Simulation summary

Sr₃MgZn₃ in Cmcm | r2SCAN | ΔE_hull 15 meV per atom | cohesive energy 1.82 eV per atom | DOS at E_F 0.68 per eV per atom | Sommerfeld parameter γ from the bare DOS at E_F 11.20 mJ/(mol K²) | density 3.88 g cm⁻³
FePd₅P in P4/mmm | r2SCAN | ΔE_hull 0.0 meV per atom | cohesive energy 4.46 eV per atom | DOS at E_F 0.26 per eV per atom | Sommerfeld parameter γ from the bare DOS at E_F 4.27 mJ/(mol K²) | density 10.01 g cm⁻³